First-principles data

r2SCAN meta-GGA run on BaCu3P3 (space group Pm-3n, #223) finished: EFG tensor eigenvalue V_zz for Ba = 0.00 ×10²¹ V/m², EFG tensor eigenvalue V_zz for Cu = 2.16 ×10²¹ V/m², copper electric field gradient (EFG) asymmetry parameter = 0.00, magnitude of the Cu quadrupole coupling constant = 11.5 MHz, highest Cu NQR frequency = 5.74 MHz, EFG tensor eigenvalue V_zz for P = 5.66 ×10²¹ V/m²
r2SCAN meta-GGA run on Sc8P3OS3 (space group R-3m, #166) finished: density of states at the Fermi level = 0.41 per eV per atom
r2SCAN with spin–orbit coupling run on rock-salt PrN (space group Fm-3m, #225) (remark: The undoped crystal's own electrons and holes change the coefficient by 10 μV/K or more up to 10¹⁹ per cm³ at 300 K, up to 10²⁰ at 600 K and up to 10²⁰ at 900 K, and the second set's often at heavier doping and lower temperature too. Those values, of which some even have their sign reversed, hang on the gap, and on giving electrons and holes the same relaxation time. r2SCAN usually makes a gap too narrow. In the DFT code and without spin-orbit coupling, HSE06 gives these bands a gap of 0.54 eV) finished: electrical conductivity per relaxation time σ/τ of the undoped material at 300 K = 1.1 ×10¹⁸ per Ω m s, electrical conductivity per relaxation time σ/τ of the undoped material at 600 K = 5.2 ×10¹⁸ per Ω m s, electrical conductivity per relaxation time σ/τ of the undoped material at 900 K = 12 ×10¹⁸ per Ω m s
r2SCAN+U run on NaVH3BP2O10 (space group C2/c, #15) finished: mean V spin moment together with the spin it induces in its surroundings = 2 μB
r2SCAN meta-GGA run on Cs2Li2SiO4 (space group P-1) finished: shear modulus μ = 22 GPa, Young's modulus = 57 GPa
r2SCAN meta-GGA run on Ti3CrO (space group Pm-3m) finished: mass per unit volume = 5.06 g/cm^3, decomposition energy ΔE_d (compound minus competing phases) = 134 meV atom⁻¹, cohesive energy per atom = 5.17 eV/atom, total density of states (TDOS) at E_F = 0.87 per eV per atom
r2SCAN meta-GGA run on TiRhPtAl (space group I-4m2, #119) finished: theoretical VBM–CBM gap = 0.0 eV
r2SCAN+rVV10 with HSE06 band edges run on Ca2BiF (space group P21/c), interstitial H, in the growth that favours it most finished: ΔE_f(q = +1) with the Fermi energy at the VBM = 0.91 eV, ΔE_f(q = 0) with the Fermi energy at the VBM = 1.29 eV, ΔE_f(q = -1) with the Fermi energy at the VBM = 1.76 eV
r2SCAN meta-GGA run on Pd6Sn2P (space group P-62m, #189) finished: 450 nm reflectance = 52 %, 550 nm reflectance = 61 %, 633 nm reflectance = 62 %, 650 nm reflectance = 62 %
r2SCAN meta-GGA run on InAl2C (space group P6_3/mmc, #194) finished: second-order elastic constant C11 = 263 GPa, second-order elastic constant C12 = 73.0 GPa, second-order elastic constant C13 = 16.4 GPa, second-order elastic constant C33 = 244 GPa, second-order elastic constant C44 = 28.6 GPa
r2SCAN meta-GGA run on BaSr8In2 (space group C2/m) finished: volume dependence of the magnetic moment, ∂ln m/∂ln V = 0.51, bulk modulus B = 13.8 GPa
r2SCAN meta-GGA run on Ti9Se2 (space group Pbam, #55) finished: bulk modulus = 117 GPa
r2SCAN meta-GGA run on SrC2-II finished: optical dielectric constant = 3.36, ionic contribution to the dielectric constant = 5.13, refraction index = 1.83, linear birefringence = 0.086, reflectivity below the band gap = 0.086, electronic contribution to the polarizability = 6.07 Å³ per formula unit
r2SCAN with HSE06 band edges run on Heusler Ru2TiSn (space group Fm-3m, #225), Ga_{Sn} center (remark: Its formation energy is below zero at every Fermi level, so either the crystal takes up this defect in bulk, or a competing phase that would limit it isn't listed) finished: (0/−1) defect level above the top of the valence band = 0.00 eV, (0/−1) defect level below the bottom of the conduction band = 0.67 eV
HSE06 hybrid DFT run on γ-Ge3N4 (space group Fd-3m, #227), N_{Ge} center, Wyckoff site 8a, x = 0.12, y = 0.12, z = 0.12 (remark: further charges may be stable) finished: (+1/−1) defect level above the top of the valence band = 2.05 eV, (+1/−1) defect level below the bottom of the conduction band = 1.39 eV, (−1/−2) defect level above the top of the valence band = 3.40 eV, (−1/−2) defect level below the bottom of the conduction band = 0.04 eV
r2SCAN+U run on Ce2O2BrCl (space group P4mm, #99) finished: magnetisation μ_0M = 0.19 T
r2SCAN meta-GGA run on Co3InSnS2 (space group R-3m, #166) finished: shear modulus μ = 72 GPa, Young's modulus = 178 GPa
r2SCAN with spin–orbit coupling run on kesterite Cu2ZnGeS4 (space group I-4), electrons (remark: The undoped crystal's own electrons and holes change the coefficient by 10 μV/K or more up to 10¹⁸ per cm³ at 900 K, and the second set's often at heavier doping and lower temperature too. Those values hang on the gap, and on giving electrons and holes the same relaxation time. r2SCAN usually makes a gap too narrow. HSE06 gives these bands a gap of 1.91 eV) finished: (PF/τ)_max (300 K) = 5.6 ×10¹⁰ W/(m K² s), (PF/τ)_max (600 K) = 17 ×10¹⁰ W/(m K² s), (PF/τ)_max (900 K) = 29 ×10¹⁰ W/(m K² s)
DFT (PBEsol) run on BaAg4Sb2(100) slab (space group P4_2/mnm, #136), 4.2 Å thick film (remark: doubtful) finished: work function = 4.0 eV
r2SCAN meta-GGA run on Zn(HSO4)2 (space group P2_1/c, #14) finished: shear modulus μ = 22.1 GPa, Young's modulus = 56.0 GPa, Poisson's ratio = 0.26, mass per unit volume = 2.97 g/cm^3, bulk modulus B = 34.6 GPa, Ranganathan–Ostoja-Starzewski anisotropy index = 0.88
r2SCAN+rVV10 with HSE06 band edges run on BaGa2As2 (space group P21/c), Ba vacancy, in the growth that favours it most (remark: further charges may be stable) finished: ΔE_f(q = -2) with the Fermi energy at the VBM = 2.87 eV
r2SCAN with HSE06 band edges run on chalcopyrite ZnGeP2 (space group I-42d, #122), Zn_{Ge} center, at the allowed chemical potentials that minimize its formation energy finished: formation energy ΔE_f with the Fermi level at the center of the bandgap = 0.38 eV
HSE06 hybrid DFT run on cristobalite-like GeSe2 (space group I-42d), Se on Ge's site finished: (+2/0) defect level above the top of the valence band = 0.67 eV, (+2/0) defect level below the bottom of the conduction band = 1.79 eV, (0/−1) defect level above the top of the valence band = 1.59 eV, (0/−1) defect level below the bottom of the conduction band = 0.87 eV, (−1/−2) defect level above the top of the valence band = 1.93 eV, (−1/−2) defect level below the bottom of the conduction band = 0.53 eV
DFT (PBEsol) run on Co6NiPd (space group Pm), Pm order with 56% unlike pairs finished: electronic density of states near the Fermi level (within about 0.4 eV) = 0.990 states/eV per atom, near-E_F spin polarization = -60.01 %, maximum local spin moment = 1.744 μB, relative energy vs. Pmm2 ordering = -1.157 meV atom⁻¹
r2SCAN meta-GGA run on beta-LiGaO2(100) slab, LiGaO2 termination above LiGaO2, from the bulk band edges finished: surface ionization potential (IP) = 7.1 eV
r2SCAN shifted to the HSE06 gap run on Na4(O2)F6 (space group P-1, #2) finished: theoretical onset energy in excess of the band gap E_g = 0.08 eV, energy at which direct absorption first reaches 10 per micrometre = 1.71 eV, direct-transition absorption coefficient α(589 nm) = 7.1 per μm, ideal solar cell efficiency η (thickness L = 0.5 μm, direct absorption) = 29.8 %
r2SCAN+rVV10 run on C8H10BLiO10 (space group P-1) finished: bulk modulus = 12 GPa
r2SCAN+rVV10 run on La4SeS3 (space group Pm-3m, #221) finished: ε_1 at 633 nm = -2.9, imaginary permittivity ε″ at 633 nm = 2.1
r2SCAN+rVV10 run on Rb4K5As3 (space group C2/m, #12) finished: E_form = -0.4 eV/atom
DD-RSH-CAM run on CsBi2F7 (space group Cmmm, #65) finished: theoretical VBM–CBM gap = 7.2 eV
DFT (PBEsol) run on Ti7C6 (space group R-3, #148), dilute Cu solute finished: enthalpy of solution of Cu = 2.86 eV, Cu solution enthalpy at saturation = 2.86 eV, misfit volume of Cu = 8.9 Å3, ΔH_sol(saturation) − ΔH_sol(elemental reference) = 0.00 eV
r2SCAN+U run on Rb3Zn2CoF9 (space group P-3m1, #164) finished: magnitude of the Co quadrupole coupling constant = 92.1 MHz, highest Co NQR frequency = 19.7 MHz